Calculated properties

Compound & Symmetry & System & Method & Remark & Result \\
\hline
La$_{5}$Hg$_{2}$(11$\bar{1}$) slab & #15 & - & DFT-r2SCAN & - & surface energy γ 0.86 J/m^2 \\
Zr$_{4}$N$_{3}$ & #12 & - & DFT-r2SCAN & - & shear modulus μ 111 GPa; Young's modulus E 284 GPa \\
CaNbBi2O8 & Cmmm & (010) surface, 3.6 Å film & DFT-PBEsol & - & calculated band gap E$_{g}$ 0.00 eV \\
CrPd12Ag3 & P4/mmm & - & DFT-r2SCAN & - & shortest Cr–Pd bond length 2.73 angstrom; shortest Pd–Pd distance 2.73 angstrom; shortest Pd–Ag bond length 2.78 angstrom \\
WRu$_{2}$Pt & #38 & -1% equibiaxial strain in (001) & DFT-r2SCAN & - & D(E) averaged from about 0.2 eV below to about 0.2 eV above E$_{F}$ 0.692 states/eV per atom; E$_{strain}$ 4.513 meV per atom; average in-plane stress (σ$_{xx}$ + σ$_{yy}$)/2 (tensile > 0) -5.019 GPa \\
Ag$_{2}$ZnSiTe$_{4}$ & #82 & - & HSE06 + spin-orbit coupling & - & a-axis Seebeck coefficient α$_{a}$ (undoped, T = 900 K) -227 μV/K; Seebeck coefficient S$_{c}$ of the undoped material at 900 K -8 μV/K \\
nowackiite (Cu$_{6}$Zn$_{3}$As$_{4}$S$_{12}$) & - & $\mathrm{Mg_{Cu}}$, crystallographic site 9b, atomic coordinates (0.04, 0.59, 0) & r2SCAN with HSE06 band edges & further charges may be stable & 300 K emission peak width (FWHM) for capture of a VBM hole by the -1 charge state 0.29 eV \\
Ba(SCN)$_{2}$ (barium thiocyanate) & #15 & - & r2SCAN+rVV10 & - & bulk modulus K 21 GPa \\
Sr$_{2}$Sb$_{2}$O$_{2}$S$_{3}$ & #12 & - & r2SCAN shifted to the HSE06 gap & - & n at 589 nm along the indicatrix axis 3° from the crystallographic c axis 2.24; principal refractive index at 589 nm (axis close to the bc-plane normal) 3.69; n (E ∥ b, λ = 589 nm) 4.01 \\
La$_{4}$Fe & #43 & - & DFT-r2SCAN & - & plasma frequency ω$_{p}$ 1.73 eV; RMS Fermi velocity 2.21 ×10⁵ m/s; ρλ 39.0 ×10⁻¹⁶ Ω m²; lowest Drude plasma frequency 1.66 eV; largest principal plasma frequency 1.82 eV; ρλ product along the best axis 35.6 ×10⁻¹⁶ Ω m² \\
TlMn$_{2}$Br$_{6}$ & #162 & - & r2SCAN+U+rVV10 & - & splitting between the top valence band and the next same-spin band 0.18 eV \\
C13H7F6N5 & C2/c & - & r2SCAN+rVV10 & - & hole effective mass at 27° from the c* axis 9.3 mₑ; hole effective mass along the b axis 21 mₑ; hole effective mass m$_{h}$* at 5° to the [10$\bar{1}$] axis 24 mₑ \\
IrCoRhAl$_{4}$ & #38 & -2% equibiaxial strain in (001) & BEEF-vdW & - & D(E) averaged from about 0.2 eV below to about 0.2 eV above E$_{F}$ 0.409 states/eV per atom; E$_{strain}$ 12.97 meV per atom; average in-plane stress (σ$_{xx}$ + σ$_{yy}$)/2 (tensile > 0) -7.385 GPa \\
Hf$_{3}$FeZn$_{2}$ & #65 & - & DFT-r2SCAN & - & ρλ product along the least favorable axis 28.3 ×10⁻¹⁶ Ω m²; current spin polarization 32 % \\
YScAg$_{4}$ & #65 & - & DFT-r2SCAN & - & dip position in the reflection spectrum 400 nm; R at the reflectance dip 37 % \\
Na$_{4}$SiSe$_{4}$ & #62 & - & r2SCAN+rVV10 & - & shortest Si–Se bond length 2.27 angstrom; shortest Na–Se bond length 2.84 angstrom \\